First-principles data

Hf3Ga2Sb(100) surface in Pbcm, top layer Sb, then Hf | r2SCAN | tensile surface stress averaged over directions 3.7 N/m